Calculated properties

DFT-PBEsol run on VRuCoIn intermetallic (space group P4mm) (remark: another spin order may be lower) finished: magnetic moment per formula unit = 0.95 μB